Within r2SCAN+rVV10, beta-cesium monoantimonide is found to have a heat of formation of -0.6 eV/atom. tetragonal mercury beryllium telluride (Hg₃BeTe₄) (I4̄2m) was studied in r2SCAN+rVV10, where its mean atoms-in-molecules (AIM) basin volume for Hg equals 29.2 Å³, its mean atoms-in-molecules (AIM) basin volume for Be equals 3.1 Å³ and its mean atoms-in-molecules (AIM) basin volume for Te equals 39.5 Å³. Within r²SCAN, tetragonal Fe-Pd-Bi compound FePd₆Bi (P4/mmm) is found to have a magnetization M of 0.0 μ_B/atom. hexagonal Cu₃Si (tricopper silicide) (P6₃/mmc) was studied in r²SCAN, where its bulk modulus B0 equals 165 GPa. The (111) surface of Y2RhAg (Fm-3m) was studied in GGA-PBEsol, where its E_vac − EF equals 3.2 eV. the HoRh(100) (Pm3̄m)/TaN(100) (Fm3̄m) interface was studied in r2SCAN+rVV10, where its ideal work of separation (W_sep) equals 2.94 J/m^2, its closest atomic contact across the interface equals 2.13 Å and its work function difference (film minus the substrate) equals 1.01 eV. Within r²SCAN, monoclinic tin carbide (Sn₄C) (P2₁/m) is found to have a magnetization M of 0.0 μ_B/atom. Within r²SCAN, orthorhombic copper chromium vanadium sulfide (CuCrVS₄) (Imma) is found to have a magnetisation μ0M of 0.39 T and a spin polarization ratio at the Fermi level of 81 %. Within HSE, a neutral vacancy on the Au sublattice (next to 6 Au, 3 In and 5 Sc) in trigonal Sc-Au-In compound Sc₂Au₃In (P3̄m1) (supercell size: 36 atoms) is found to have a N(E) within ~0.4 eV of EF of 0.403 states/eV per atom. Within r²SCAN, MgGaAlF6 (P312) is found to have an ab-plane hole mass of 2.3 m0 and a hole effective mass along c of 1.2 m0. Within GGA-PBEsol, orthorhombic MgCd₃SeTe₃ (Pmm2) (uniaxial [010] strain of -2%) (remark: without LO-TO splitting) is found to have a top zone-centre optical mode of 270 cm^-1. Within r²SCAN, triclinic BaGa₂SiSe₆ (P1) is found to have a refractive index n for polarisation along θ = 52° from z, φ = −163° from x of 2.463, a refractive index n for polarisation along θ = 61° from z, φ = −47° from x of 2.468 and a refractive index n for polarisation along θ = 51° from z, φ = 69° from x of 2.554. Within r²SCAN, rhombohedral lithium silver fluoride (LiAgF₂) (R3̄m) is found to have a magnetization M of 0.0 μ_B/atom. Within GGA-PBEsol, tetragonal strontium sodium sulfide (SrNa₂S₂) (I4/mmm) (remark: without LO-TO splitting) is found to have a top zone-centre optical mode of 269 cm^-1. tetragonal Ca-Rh-Ga compound CaRh₄Ga₈ (I4/mmm) was studied in r²SCAN, where its G equals 65.7 GPa, its Young's modulus E equals 170 GPa, its lateral contraction ratio ν equals 0.29, its mass density equals 8.19 g/cm³, its bulk modulus equals 135 GPa and its universal anisotropy factor AU equals 0.17. tetragonal copper niobium oxide (Cu₃NbO₄) (I4̄2m) was studied in r²SCAN, where its mean atomic volume equals 12 Å^3/atom. tetragonal yttrium ruthenium phosphide (YRu₂P₂) (I4/mmm) was studied in r²SCAN, where its intensity reflection coefficient at 450 nm equals 40 %, its intensity reflection coefficient at 550 nm equals 45 %, its intensity reflection coefficient at 633 nm equals 47 % and its intensity reflection coefficient at 650 nm equals 47 %. CsCuCrF6 (Imma) was studied in r2SCAN+U shifted to the HSE06 gap, where its refractive index n along [100] at λ = 589 nm equals 1.55, its nb(589 nm) equals 1.50 and its c-axis refractive index at 589 nm equals 1.52. monoclinic SrAg₂SiSe₂S₂ (C2) was studied in r²SCAN, where its frequency of the most intense Raman mode equals 302 cm^-1, its percent of the area under the Raman spectrum due to the strongest band equals 34, its absolute Raman efficiency of the dominant peak equals 1200 ×10⁻⁹ per cm per sr, its Raman scattering efficiency dS/dΩ summed over all modes equals 3700 ×10⁻⁹ per cm per sr and its average high-frequency dielectric constant ε∞ equals 6.16. rhombohedral SeO₃ (selenium trioxide) (R3̄) was studied in r2SCAN+rVV10, where its mass density equals 4.58 g/cm³, its energy relative to competing phases equals 157 meV atom⁻¹ and its cohesive energy (E_coh) equals 3.24 eV/atom. Experimentally, SeO3 (tetragonal, P-421c) has a density of 3.44 g/cm³ (298 K). the Be(0001) (P6₃/mmc)/HfPdSn(110) (F4̄3m) interface was studied in r2SCAN+rVV10 (remark: this method failed a lab check: work of separation), where its ideal work of separation (W_sep) equals 2.91 J/m^2. orthorhombic AlTaO₄ (aluminium tantalate) (Pnc2) was studied in r2SCAN + SOC, where its VB spin splitting equals 0.00 meV and its conduction-band spin splitting equals 45 meV. Within r²SCAN, trigonal Mg₃HgS₂Te₂ (P3m1) is found to have a lowest zone-centre optic mode frequency (negative when imaginary) of 23.95 cm^-1. YScAg2 (P4/mmm) was studied in HSE, where its mean atomic volume equals 22 Å^3/atom.